DFT results

mBEEF run on IrSnPb (space group P4/mmm), SL with (m, n) = (2, 2) finished: optical reflectivity at a wavelength of 589 nm = 61.93 %, n(589 nm) = 2.660, k at 589 nm = 3.815, n(193 nm) = 1.396, k at 193 nm = 2.474
HSE06+BSE run on MgAl2O4 spinel (space group Fd-3m), -0.75% uniaxial strain along [111] finished: optical reflectivity at a wavelength of 589 nm = 7.786 %, n(589 nm) = 1.774; vs experiment: unstrained MgAl2O4 (spinel, Fd-3m): refractive index = 1.718 (at 589 nm, red gem spinel)
HSE06+BSE run on MgZrO3 (space group Amm2) finished: optical reflectivity at a wavelength of 589 nm = 11.67 %, n(589 nm) = 2.038
mBEEF run on Mg4Pt2GaPb (space group P-6m2), lattice fixed to that of Mg4Pt2GaGe finished: optical reflectivity at a wavelength of 589 nm = 52.97 %, n(589 nm) = 3.269, k at 589 nm = 3.095, n(193 nm) = 1.346, k at 193 nm = 1.720
LAK run on AlB2-type NbB2 (space group P6/mmm) finished: optical reflectivity at a wavelength of 589 nm = 72.89 %, n(589 nm) = 1.988, k at 589 nm = 4.517, n(193 nm) = 2.448, k at 193 nm = 1.915
GGA-PBEsol run on Ta2C (space group Pnma), lattice fixed to that of Mo2C finished: optical reflectivity at a wavelength of 589 nm = 47.63 %, n(589 nm) = 3.584, k at 589 nm = 2.522, n(193 nm) = 2.219, k at 193 nm = 2.121
r2SCAN meta-GGA run on NbCo2Pb (space group Fm-3m) finished: optical reflectivity at a wavelength of 589 nm = 61.60 %, n(589 nm) = 5.416, k at 589 nm = 3.906, n(193 nm) = 1.653
r2SCAN meta-GGA run on W6CoMn2Ni3 (space group P4mm) (remark: doubtful) finished: optical reflectivity at a wavelength of 589 nm = 61.22 %, n(589 nm) = 3.652, k at 589 nm = 4.003, n(193 nm) = 1.128, k at 193 nm = 3.082
r2SCAN meta-GGA run on Cu4S3 (space group I41/amd) finished: optical reflectivity at a wavelength of 589 nm = 29.45 %, n(589 nm) = 2.004, k at 589 nm = 1.529, n(193 nm) = 1.623, k at 193 nm = 0.985
r2SCAN meta-GGA run on SrPd3Au2 (space group P6/mmm) finished: optical reflectivity at a wavelength of 589 nm = 57.15 %, n(589 nm) = 2.850, k at 589 nm = 3.432, k at 193 nm = 1.492
r2SCAN meta-GGA run on Ag3GeS4 (space group Pmn21), +2% uniaxial strain along [001], other dimensions held finished: optical reflectivity at a wavelength of 589 nm = 13.43 %, n(589 nm) = 2.136, k at 589 nm = 0.184, n(193 nm) = 2.241, k at 193 nm = 1.401
optPBE-vdW run on Nb4GaC2P (space group P-6m2), external pressure of 4.5 GPa finished: optical reflectivity at a wavelength of 589 nm = 51.87 %, n(589 nm) = 3.873, k at 589 nm = 2.905, n(193 nm) = 2.117, k at 193 nm = 2.636
OFR2 run on GaIn3N2Sb2 (space group Pm) finished: optical reflectivity at a wavelength of 589 nm = 58.08 %, n(589 nm) = 2.322, k at 589 nm = 3.334, n(193 nm) = 1.079, k at 193 nm = 1.884
GGA-PBEsol run on Co3Pt2PdNi2 (space group Pmmm), uniaxially strained by +2.4% along [001] finished: optical reflectivity at a wavelength of 589 nm = 71.46 %, n(589 nm) = 2.538, n(193 nm) = 1.208, k at 193 nm = 1.689